First-principles data

We ran r2SCAN+U on V4O7F5 [P1] and found that its volume of the conventional unit cell (Z = 1) is 196.0 Å³.
When HfTi2S6 [P-31m] is calculated with r2SCAN+rVV10, the volume of the conventional unit cell (Z = 1) is 183.1 Å³ and the volume per atom is 20.34 Å³.
When PtBr2Cl2 [Cmmm] is calculated with r2SCAN+rVV10, the volume of the conventional unit cell (10 atoms) is 241.6 Å³ and the volume per atom is 24.16 Å³.
When V13Ga3 [Amm2] is calculated with r²SCAN, the volume of the conventional unit cell (32 atoms) is 440.6 Å³ and the volume per atom is 13.77 Å³.
When In3Ga3AlSb7 [R3m] is calculated with r²SCAN, the volume of the conventional unit cell (hexagonal axes) is 1329 Å³ and the number of atoms in the cell is 42.
We ran GGA-PBEsol on Pt2CuAl [P3m1] and found that its volume of the conventional unit cell is 56.01 Å³ and its number of atoms in the cell is 4.
When cubic BAs [F-43m] is calculated with r²SCAN, the volume of the conventional unit cell is 109.4 Å³ and the number of atoms in the cell is 8.
We ran r²SCAN on BaLa2Ag3 [P4/mmm] and found that its volume of the conventional unit cell (Z = 1) is 178.0 Å³ and its volume per atom is 29.67 Å³.
When CsSn2 [P-3m1] is calculated with GGA-PBEsol, the volume of the conventional unit cell is 121.3 Å³ and the number of atoms in the cell is 3.
We ran r²SCAN on Li2SrO2 [Pnma] and found that its volume of the conventional unit cell is 220.6 Å³ and its number of atoms in the cell is 20.
When Na2TlVO4 [I-42m] is calculated with r²SCAN, the volume of the conventional unit cell (Z = 2) is 246.1 Å³ and the volume per atom is 15.38 Å³.
We ran r2SCANh on delafossite CuCrO2 and found that its volume of the conventional unit cell (hexagonal axes, Z = 3) is 129.8 Å³ and its volume per atom is 10.82 Å³.